DFT results

Formula	Space group	Case	Functional	Remark	Result
CrCsGeTe$_{3}$	P2$_{1}$/m	-	r2SCAN+rVV10	-	ΔE$_{f}$ -0.60 eV atom⁻¹
Ca2ZnBiN	P4/mmm	at 600 K	r2SCAN	metallic, and in good metals electrons carry most of the heat; the lattice part leaves out scattering by electrons, so may be too high	lattice component of thermal conductivity (κ$_{l}$) 1.9 W m-1 K-1; isotopically pure κ$_{ph}$ 1.9 W m-1 K-1; lattice thermal conductivity of a polycrystal with 100 nm grains 1.6 W m-1 K-1; lattice contribution to the thermal diffusivity 0.95 mm²/s; C$_{V}$ 1.97 MJ/(m³ K); heat-capacity-weighted anharmonic phonon linewidth as a percentage of frequency 6.8
amorphous tungsten-nickel-boron-phosphorus (35 at.% W, 25 at.% Ni, 15 at.% B and 25 at.% P)	-	-	r2SCAN	a learned potential made the glass	specific heat capacity in the harmonic approximation at 100 K 0.134 J g⁻¹ K⁻¹; specific heat capacity in the harmonic approximation at 150 K 0.181 J g⁻¹ K⁻¹; specific heat capacity in the harmonic approximation at 200 K 0.210 J g⁻¹ K⁻¹; specific heat capacity in the harmonic approximation at 250 K 0.229 J g⁻¹ K⁻¹; specific heat capacity in the harmonic approximation at 300 K 0.242 J g⁻¹ K⁻¹; specific heat capacity in the harmonic approximation at 400 K 0.257 J g⁻¹ K⁻¹
iridium sulfide (Ir$_{3}$S$_{8}$)	R$\bar{3}$	-	HSE06	-	theoretical smallest valence-to-conduction band separation at the same k-point 0.89 eV
intermetallic YNiGa$_{2}$	Cmcm	(010) face, terminated by Y over 2 Ga	r2SCAN	-	mean of the two principal surface stresses (tension positive) 0.5 N/m
amorphous germanium-antimony-selenium (17 at.% Ge, 27 at.% Sb and 56 at.% Se)	-	-	r2SCAN with HSE06's shift	a learned potential made the glass; this method failed a lab check: Tauc gap, between like materials	theoretical Tauc gap 1.133 eV
BCa$_{2}$N$_{3}$Sr	P4/mmm	-	r2SCAN	-	m$_{e}$* 0.41 m_0
Sb$_{4}$Te$_{3}$	R$\bar{3}$m	-	r2SCAN+rVV10	-	ρ 6.41 g/cm³; signed distance to the hull of all other phases (positive above) 6 meV atom⁻¹; cohesive energy 2.76 eV atom⁻¹; electronic density of states at the Fermi level N(E$_{F}$) 0.03 per eV per atom
SOCl2	P21/c	-	r2SCAN+rVV10	-	compression modulus 10 GPa
intermetallic NbW$_{3}$Mo$_{2}$	Imma	-	r2SCAN	-	L* 79; a* coordinate in CIELAB color space 2; CIE b* 1; C*$_{ab}$ 3
Ge2Si2IBr	P2/m	-	rev-vdW-DF2	-	theoretical electronic band gap 0.62 eV
lithium yttrium neptunium telluride (Li$_{3}$Y$_{3}$NpTe$_{8}$)	R$\bar{3}$m	-	r2SCAN+rVV10	-	energy offset ΔE to the next same-spin valence band 0.00 eV
strontium iridium rhodium oxide (SrIrRhO$_{6}$)	P312	-	r2SCAN	-	ΔE$_{f}$ -1.38 eV atom⁻¹
intermetallic Co$_{2}$Cu$_{4}$Al	C2/m	-3% biaxial strain in the (001) plane	EAM (force field)	doubtful: it relaxed to a cell whose proportions differ from the given one's by over 8%	average volume per atom 11.8 Å³/atom
MgHg2ZnTe4	R3m	-	PBEsol	without LO-TO splitting	highest Γ-point phonon frequency 260 cm-1
tungsten molybdenum oxide (WMo$_{2}$O$_{7}$)	P2$_{1}$2$_{1}$2$_{1}$	-	r2SCAN+rVV10	the magnetic order is undecided	maximum local moment m$_{max}$ 0.13 μB; saturation magnetization 0.00 T; abs((N_↑ − N_↓)/(N_↑ + N_↓)) at E$_{F}$ 0.00 %; E(lowest non-FM order) − E(FM) 0.0 meV per magnetic atom
intermetallic BaMgIn$_{2}$Ga$_{2}$	P$\bar{3}$m1	-	r2SCAN	-	free-carrier plasma frequency 5.52 eV; √⟨v_F²⟩ 7.89 ×10⁵ m/s; λ × ρ$_{0}$ 14.1 ×10⁻¹⁶ Ω m²; min. plasma freq. 3.41 eV; highest plasma frequency ω$_{p}$ in any direction 6.31 eV; resistivity scaling figure of merit ρλ for the best axis 11.4 ×10⁻¹⁶ Ω m²
tantalum iridium antimonide (Ta$_{4}$Ir$_{5}$Sb$_{5}$)	I$\bar{4}$	-	r2SCAN	-	F$_{vib}$ including zero-point energy at 50 K 28 meV atom⁻¹; F$_{vib}$ including zero-point energy at 100 K 24 meV atom⁻¹; F$_{vib}$ including zero-point energy at 200 K 4 meV atom⁻¹; F$_{vib}$ including zero-point energy at 298 K -27 meV atom⁻¹; F$_{vib}$ including zero-point energy at 600 K -165 meV atom⁻¹; F$_{vib}$ including zero-point energy at 1000 K -408 meV atom⁻¹
francium palladium fluoride (Fr$_{2}$PdF$_{5}$)	P4/mmm	-	r2SCAN shifted to the HSE06 gap	-	theoretical energy difference ΔE (absorption onset minus band gap) 0.03 eV; photon energy at which the direct absorption coefficient reaches 10 μm⁻¹ 3.01 eV; optical absorption coefficient for vertical transitions at a wavelength of 589 nm 0.00 per μm; ideal solar cell efficiency for a 0.5 μm thick absorber with direct absorption only 4.5 %
BaO$_{2}$(001)/SnF$_{4}$(001) interface	-	-	r2SCAN+rVV10	-	interfacial work of separation 0.305 J/m^2; shortest nearest-neighbour distance across the interface 2.55 angstrom; dipole potential step across the interface -2.39 eV
intermetallic Zr$_{3}$Ni$_{2}$In$_{3}$	P$\bar{6}$2m	-	r2SCAN	-	Ni quadrupolar coupling constant C$_{Q}$ (absolute value) 5.57 MHz; highest Ni NQR frequency 2.78 MHz; principal EFG component V$_{zz}$ at the In site -8.66 ×10²¹ V/m²; asymmetry parameter η of the In EFG tensor 0.46; In quadrupolar coupling constant C$_{Q}$ (absolute value) 162 MHz; highest In NQR frequency 26.5 MHz
intermetallic Pt$_{6}$AgAu	P4/mmm	+3% biaxial strain in the (001) plane	PET-OMat-S (machine-learned potential)	-	E$_{strain}$ 9.999 meV atom⁻¹; mean in-plane stress σ$_{∥}$ (positive = tensile) 2.937 GPa
InGa2Al3Sb6	P3m1	-	PBEsol	-	C44 21.61 GPa; ν (Hill average) 0.276; Vickers hardness predicted by an empirical model 4.018 GPa; longitudinal sound speed in the polycrystalline material 4.168 km/s; transverse sound velocity v$_{t}$ of the polycrystalline aggregate 2.320 km/s; Θ$_{D}$ (elastic) 248.0 K
Y2FeO5	Pnma	-	r2SCAN+U	-	root-mean-square displacement of oxygen atoms along a at 298 K 0.088 angstrom; √⟨u_b²⟩ of O at 298 K 0.075 angstrom; rms displacement of O along c at 298 K 0.086 angstrom